DFT results

According to r2SCAN+rVV10, Tl9NpTe6 (I4/m) has a cell volume V (Z = 2) of 1047 Å³.

According to PET-MAD-S 1.6 (machine-learned potential), V (Fd-3m) has a cell volume V of 330.4 Å³ and a number of atoms in the cell of 24.

According to DFT-r2SCAN, HoTaN2 (R-3m) has a cell volume V (hexagonal axes, 12 atoms) of 144.0 Å³.

At the CHGNet 0.3.0 (machine-learned potential) level, 4H-Si (P63/mmc) shows a cell volume V (8 atoms) of 162.7 Å³ and a volume per atom of 20.34 Å³.

According to DFT-PBEsol, Ni2AuSn (Fm-3m) has a cell volume V of 227.5 Å³ and a number of formula units Z of 4.

At the DFT-PBEsol level, Tl2InH3F6 (C2/m) shows a cell volume V (24 atoms) of 456.7 Å³.

At the DFT-PBEsol level, ZrSSe (Pnma) shows a cell volume V of 250.8 Å³, a number of atoms in the cell of 12 and a volume per atom of 20.90 Å³.

At the DFT-r2SCAN level, PrRhSi (P4/nmm) shows a cell volume V of 127.4 Å³ and a number of atoms in the cell of 6.

According to MACE-MPA-0 (machine-learned potential), PbZn4Se5 (Imm2) has a cell volume V of 528.2 Å³ and a number of formula units Z of 2.

According to r2SCAN+rVV10, NbS2 (P63/mmc) has a cell volume V of 232.4 Å³ and a number of formula units Z of 4.

According to HSE03, TiIrSi2 (Pmc21) has a cell volume V (Z = 2) of 112.0 Å³.

According to DFT-r2SCAN, Fe(OH)2F (P1) has a cell volume V (Z = 2) of 106.4 Å³.

At the B3LYP level, Cs3Bi2I6Cl3 (P-3m1) (remark: it relaxed far from the starting structure) shows a cell volume V of 697.1 Å³ and a number of formula units Z of 1.

According to DFT-r2SCAN, double perovskite LiSm2IrO6 has a cell volume V (20 atoms) of 234.8 Å³ and a volume per atom of 11.74 Å³.

According to HSE06+D3, BiSbTe2Br2 (Pm) has a cell volume V of 206.8 Å³ and a number of atoms in the cell of 6.

According to mBEEF, Ba3GeS4O (R3m) has a cell volume V (hexagonal axes) of 794.1 Å³ and a number of atoms in the cell of 27.

At the MACE-MPA-0+D3(BJ) (machine-learned potential) level, BaPbHf2O6 (Cm) shows a cell volume V of 315.5 Å³ and a number of formula units Z of 2.

At the DFT-PBEsol level, ordered Mg0.5Cd0.5O (P3m1) shows a cell volume V of 55.82 Å³ and a number of atoms in the cell of 4.

At the DFT-PBEsol level, Ga2AlN2As (P3m1) shows a cell volume V of 85.33 Å³ and a number of atoms in the cell of 6.

At the MACE-MPA-0 (machine-learned potential) level, InC (P63/mmc) shows a cell volume V of 67.17 Å³, a number of atoms in the cell of 4 and a volume per atom of 16.79 Å³.

According to DFT-PBE, BeHgZn2Te4 (I-42m) has a cell volume V of 969.7 Å³ and a number of formula units Z of 4.

According to SevenNet-0 (machine-learned potential), SrSnTi2O6 (Fm-3m) has a cell volume V (Z = 4) of 491.7 Å³.

According to DFT-r2SCAN, WPt3 (I4/mmm) has a cell volume V (Z = 2) of 121.5 Å³.

According to DFT-PBEsol, ScBiS3 (P21/m) has a cell volume V (10 atoms) of 248.6 Å³ and a volume per atom of 24.86 Å³.

According to PET-OMAD-S+D3(BJ) (machine-learned potential), BiSb3Se3Te3 (Cm) has a cell volume V (Z = 2) of 554.6 Å³ and a volume per atom of 27.73 Å³.

At the r2SCAN+U level, MnRh2O4 (Fd-3m) shows a cell volume V (56 atoms) of 643.4 Å³ and a volume per atom of 11.49 Å³.

At the DFT-r2SCAN level, FeCo2B (Pna21) shows a cell volume V of 151.7 Å³ and a number of atoms in the cell of 16.

According to DFT-r2SCAN, Na2LiTi3H3F18 (P1) has a cell volume V (27 atoms) of 359.1 Å³.

According to rVV10, La2SnBr2 (R-3m) has a cell volume V (hexagonal axes) of 540.1 Å³, a number of atoms in the cell of 15 and a volume per atom of 36.00 Å³.

At the rVV10 level, orthorhombic Ag8GeS6 (remark: it relaxed far from the starting structure) shows a cell volume V of 1251 Å³ and a number of formula units Z of 4.

According to DFT-r2SCAN, TiAu2Zn (Fm-3m) has a cell volume V (Z = 4) of 259.2 Å³.

According to r2SCAN+rVV10, LiTl3U2S6 (C2/m) has a cell volume V (Z = 2) of 612.2 Å³.